First-principles data

Calculations on Fr6I2Cl3 (C2/m) with r2SCAN+rVV10 yield a magnetic polarization J of 0.017 T and a spin polarization at the Fermi level of 57 %.

Calculations on Co3Ni (C2/m) with r2SCAN yield a magnetic polarization J of 1.69 T and a spin polarization at the Fermi level of -75 %.

Calculations on FeV2Te4 (C2/m) with r2SCAN yield a magnetic polarization J of 0.55 T and a spin polarization at the Fermi level of 22 %.

With r2SCAN, we obtain for V6CrAl (Pm-3) a magnetic polarization J of 0.028 T and a spin polarization at the Fermi level of -29 %.

Calculations on Cs4RbU3O12 (Im-3m) with r2SCAN yield a magnetic polarization J of 0.031 T and a spin polarization at the Fermi level of -98 %.

Calculations on Ag5Cl8 (C2/m) with r2SCAN+rVV10 yield a magnetic polarization J of 0.078 T and a spin polarization at the Fermi level of -34 %.

Calculations on KCr5Te8 (C2/m) with r2SCAN+rVV10 yield a magnetic polarization J of 0.46 T and a spin polarization at the Fermi level of 98 %.

With r2SCAN+rVV10, we obtain for Cs3Pu2Br7 (Cmmm) a magnetic polarization J of 0.29 T and a spin polarization at the Fermi level of 94 %.

With r2SCAN+U, we obtain for EuCr(PO4)2 (C2/c) a magnetic polarization J of 0.73 T and a spin polarization at the Fermi level of 100 %.

Calculations on Li2PaUO6 (R-3) with r2SCAN yield a magnetic polarization J of 0.090 T.

With r2SCAN, we obtain for TaMnFe (Imma) a magnetic polarization J of 1.07 T and a spin polarization at the Fermi level of 3 %.

With r2SCAN+rVV10, we obtain for CrTaSe5 (P2_1/m) a magnetic polarization J of 0.22 T and a spin polarization at the Fermi level of 34 %.

With r2SCAN+rVV10, we obtain for VMo3Se8 (P-6m2) a magnetic polarization J of 0.047 T and a spin polarization at the Fermi level of -44 %.

Calculations on TiCrFeGa (F-43m) with r2SCAN yield a magnetic polarization J of 0.66 T.

Calculations on BaScSb (I4/mmm) with r2SCAN+rVV10 yield a magnetic polarization J of 0.11 T and a spin polarization at the Fermi level of 67 %.

With r2SCAN, we obtain for BaSc(AsO4)2 (C2/m) a magnetic polarization J of 0.061 T.